Task: estimate the r²SCAN result for Ti6V7 in R-3m.
Answer: magnetic moment per atom 0.00 μB/atom

Q: What does r²SCAN+rVV10 give for C5H3N2S2 in P21?
A: The magnetic moment per atom is 0.00 μB/atom.

Q: What does r²SCAN give for Al3Te5 in P21?
A: The magnetic moment per atom is 0.00 μB/atom.

Task: estimate the HSE06 result for CoCu2SiTe4 in I-42m (remark: not the ground state).
Answer: magnetic moment per atom 0.37 μB/atom

Task: estimate the r²SCAN result for Zn2SbV3O8 in R-3m (remark: not the ground state).
Answer: magnetic moment per atom 0.43 μB/atom

Q: What does HSEsol give for InCd5Mg12Se6S12 in Cm?
A: The magnetic moment per atom is 0.00 μB/atom.

Task: estimate the r²SCAN result for TcLiF6 in Fm-3m.
Answer: magnetic moment per atom 0.25 μB/atom

Task: estimate the r²SCAN result for BeCuF5 in C2/c.
Answer: magnetic moment per atom 0.00 μB/atom

Task: estimate the PBEsol result for Co2Ta in Fd-3m.
Answer: magnetic moment per atom 0.20 μB/atom

Task: estimate the r²SCAN result for Li2Cd2O3 in R-3m.
Answer: magnetic moment per atom 0.00 μB/atom

Task: estimate the PBEsol result for GaAlFe2Mn4 in Pmmm (1 + 1 superlattice).
Answer: magnetic moment per atom 1.37 μB/atom

Task: estimate the r²SCAN+rVV10 result for HfU2Tl2Te6 in C2/m.
Answer: magnetic moment per atom 0.55 μB/atom

Q: What does r²SCAN give for Co2CaB2N in I4/mmm?
A: The magnetic moment per atom is 0.00 μB/atom.

Q: What does r²SCAN give for Pt9MnCr2 in P4/mmm?
A: The magnetic moment per atom is 0.00 μB/atom.

Task: estimate the optPBE-vdW result for GaTi2Sc2Ge in P4mm (1 + 1 superlattice).
Answer: magnetic moment per atom 0.11 μB/atom

Task: estimate the r²SCAN+rVV10 result for SiSeF8 in P-1.
Answer: magnetic moment per atom 0.00 μB/atom

Task: estimate the r²SCAN result for AgCo7Ta4 in R-3m (-3% uniaxial strain along [1-100], other dimensions held).
Answer: magnetic moment per atom 0.89 μB/atom

Q: What does PBEsol give for AlCr8Si3B8 in Immm?
A: The magnetic moment per atom is 0.00 μB/atom.

Q: What does WC give for WRhBaO6 in P312?
A: The magnetic moment per atom is 0.11 μB/atom.

Q: What does r²SCAN give for PdPuO4 in P21/c?
A: The magnetic moment per atom is 0.00 μB/atom.

Q: What does BEEF-vdW give for Mn3Co5Ni2 in P4/mmm (remark: not the ground state)?
A: The magnetic moment per atom is 1.05 μB/atom.

Q: What does r²SCAN+D4 give for CdCl2-type CoCl2 in R-3m (remark: in its own antiferromagnetic order)?
A: The magnetic moment per atom is 0.00 μB/atom.

Task: estimate the r²SCAN+U result for VAmSiO5 in P-1.
Answer: magnetic moment per atom 0.00 μB/atom

Q: What does r²SCAN give for rhombohedral Ni3Se2?
A: The magnetic moment per atom is 0.00 μB/atom.

Q: What does r²SCAN give for NbEuF6 in R-3m?
A: The magnetic moment per atom is 1.00 μB/atom.

Task: estimate the r²SCAN+U+rVV10 result for N2H8CrF5 in Pnma.
Answer: magnetic moment per atom 0.19 μB/atom

Q: What does r²SCAN+D3(BJ)-ATM give for Ti4CuAg5 in Amm2?
A: The magnetic moment per atom is 0.41 μB/atom.

Task: estimate the r²SCAN result for GaZrCu2 in P63/mmc.
Answer: magnetic moment per atom 0.00 μB/atom

Q: What does r²SCAN give for ZnCoMn4N2 in P-6m2?
A: The magnetic moment per atom is 0.00 μB/atom.

Task: estimate the r²SCAN result for Rh2Sb in Pnma.
Answer: magnetic moment per atom 0.00 μB/atom

Q: What does r²SCAN give for CoNiCuGe in F-43m?
A: The magnetic moment per atom is 0.00 μB/atom.

Q: What does r²SCAN+rVV10 give for VP5O15 in P21/m?
A: The magnetic moment per atom is 0.00 μB/atom.